{"compound": "TaNiCu4", "space_group": "F-43m", "system": "on the lattice of TaPtCu4", "method": "PBEsol+DMFT", "γ_el [mJ/(mol K²)]": 12.372}
{"compound": "Y2FeC", "space_group": "#71", "method": "PBEsol+DMFT", "γ_el [mJ/(mol K²)]": 14.048}
{"compound": "BaPd2Sb2", "system": "thin (100)-oriented layer, around 7 angstroms thick, outermost palladium swapped out for platinum", "method": "PBEsol+DMFT", "γ_el [mJ/(mol K²)]": 6.820}
{"compound": "infinite-layer CaCuO2", "system": "-0.8% biaxial strain parallel to (110)", "method": "PBEsol+DMFT", "γ_el [mJ/(mol K²)]": 3.796}